First-principles data

1. tetragonal SrCaNb2O6 (space group I-42m), magnesium atom occupying a calcium lattice site (MgCa), 1 in 4: r²SCAN density of states N(E) averaged over approximately EF ± 0.4 eV 0.311 states/eV per atom
2. Ru4Os5Ga3Al3Si9 (space group P-1): GGA-PBEsol formation energy -0.5 eV per atom
3. Y5Mo2O12 (space group P21/m): r²SCAN+U nearest-neighbour bond length d(Mo–O) 1.88 angstrom, nearest-neighbour bond length d(Y–O) 2.21 angstrom
4. monoclinic Sr2Ga2SiO7 (space group P2_1), at 600 K: r²SCAN 50% thermal conductivity accumulation frequency 44 cm-1, 90% thermal conductivity accumulation frequency 180 cm-1
5. orthorhombic MgFeCrO4 (space group Imma), at 600 K: r²SCAN+U third- to second-order force ratio F3/F2 in percent at classical thermal displacements 21, percentage contribution of four-phonon processes to the scattering of heat-carrying phonons 7, off-diagonal contribution to lattice thermal conductivity in percent 5
6. PdNi2InSb (space group P3m1), (11-20) surface, 8.4 Å film: r²SCAN surface energy per unit area 1.1 J/m2
7. tetragonal CaPb2SnTe4 (space group P4/mmm): GGA-PBEsol formation energy -0.7 eV per atom
8. monoclinic AgInW2O8 (space group P2/c), hydrogen interstitial defect (H_i): HSE E(0/+) - E_VBM 2.69 eV, E_CBM - E(0/+) 0.83 eV